Calculated properties

Within r2SCAN, Al1 O6 W2 (space group P4₂/mnm) is found to have a cell volume (18 atoms) of 184.7 Å³.
Ge2 La1 Ru2 (space group I4/mmm) was studied in PBEsol, where its unit-cell volume (Z = 2) equals 183.3 Å³ and its volume per atom equals 18.33 Å³.
Within mBEEF, Al1 Ta1 Ti2 (space group P4/mmm) is found to have a unit cell volume of 66.04 Å³ and a number of atoms in the cell of 4.
InAl5N6 (space group Cm) was studied in PBEsol, where its conventional cell volume equals 269.2 Å³ and its number of atoms in the cell equals 24.
W3Al2C (space group P4132) was studied in r2SCAN, where its unit cell volume (Z = 4) equals 321.8 Å³.
Al1 La1 O6 Sc1 Y1 (space group I4̄) was studied in PBEsol, where its unit cell volume (20 atoms) equals 229.1 Å³.
Ca1 Ga1 Pd1 (space group Pbcm) was studied in r2SCAN, where its cell volume equals 245.4 Å³, its number of formula units Z equals 4 and its volume per atom equals 20.45 Å³.
Within PET-OMat-S (machine-learned potential), Co1 Ga1 Sc2 (space group P4/mmm) is found to have a unit-cell volume (Z = 1) of 68.61 Å³.
Sc5Sb2As2S (space group Imm2) was studied in MACE-MPA-0 (machine-learned potential), where its volume of the conventional unit cell (20 atoms) equals 442.5 Å³.
Au1 Zr2 (space group I4/mmm) was studied in PBE, where its conventional cell volume (Z = 2) equals 127.9 Å³.
Within r2SCAN, O6 Sc1 Sr2 Ti1 (space group Fm3̄m) is found to have a unit cell volume of 513.0 Å³ and a number of atoms in the cell of 40.
SiAsO3F (space group Pnma) was studied in r2SCAN+rVV10, where its unit cell volume equals 333.4 Å³ and its number of formula units Z equals 4.
Within r2SCAN, Hg1 S1 Te2 Zn2 (space group Imm2) is found to have a cell volume V of 330.2 Å³ and a number of formula units Z of 2.
B3 Ga1 N2 P2 (space group Amm2) was studied in LDA, where its unit cell volume equals 162.0 Å³, its number of atoms in the cell equals 16 and its volume per atom equals 10.13 Å³.
Within PBEsol, In5 P4 Sb1 (space group I4̄m2) is found to have a volume of the conventional unit cell of 541.3 Å³ and a number of formula units Z of 2.
B4 P1 S3 (space group P2/m) was studied in HSE06, where its unit cell volume (Z = 2) equals 211.8 Å³.
Hf1 O8 Si3 (space group C2) was studied in PBE, where its unit cell volume equals 440.0 Å³ and its number of atoms in the cell equals 24.
Within r2SCAN, Cs3CoF6 (space group Fm-3m) is found to have a unit-cell volume of 795.2 Å³ and a number of formula units Z of 4.
Within LDA, anatase-type stannic oxide is found to have a unit cell volume of 161.1 Å³ and a number of atoms in the cell of 12.
Within r2SCAN+rVV10, copper indium selenide (space group Pna2₁) is found to have a unit cell volume (16 atoms) of 387.4 Å³ and a volume per atom of 24.21 Å³.
S3 Sb2 Se1 (space group Cm) was studied in PET-MAD-S 1.6+D3(BJ) (machine-learned potential), where its volume of the unit cell equals 306.1 Å³, its number of formula units Z equals 2 and its volume per atom equals 25.51 Å³.
mercuric sulfide (space group P3₁21) was studied in PBE, where its unit-cell volume (6 atoms) equals 126.2 Å³.
Within r2SCAN+rVV10, Ag2 Ba1 Ge1 S4 (space group I4̄2m) is found to have a unit-cell volume (Z = 2) of 371.5 Å³.
Se8 Sn3 Ta1 (space group P3̄m1) was studied in r2SCAN+D3(BJ), where its unit-cell volume (Z = 1) equals 302.8 Å³.
Within HSE06, Mo1 O6 Pb1 Ra2 (space group C2/m) is found to have a unit cell volume of 330.2 Å³ and a number of formula units Z of 2.
Within PBEsol, cubic zirconium mononitride is found to have a conventional cell volume of 94.45 Å³ and a number of atoms in the cell of 8.
YGG (YGG) was studied in RPBE, where its cell volume equals 1966 Å³ and its number of formula units Z equals 8.
Within PET-OMat-S (machine-learned potential), Sr2MgHg3 (space group Cm) is found to have a conventional cell volume of 357.6 Å³ and a number of formula units Z of 2.
elemental phosphorus (space group Cmce) was studied in PBE+D3, where its volume of the unit cell (8 atoms) equals 155.8 Å³ and its volume per atom equals 19.48 Å³.
Nb1 Ru2 Tb1 (space group Fm3̄m) was studied in r2SCAN, where its unit cell volume equals 277.8 Å³ and its number of atoms in the cell equals 16.
Within r2SCAN, Cu2 Dy3 Ga3 (space group Cmcm) is found to have a volume of the conventional unit cell of 633.9 Å³ and a number of atoms in the cell of 32.
Within r2SCAN+rVV10, BiSb3SeTe5 (space group Cm) is found to have a volume of the unit cell of 650.6 Å³ and a number of atoms in the cell of 20.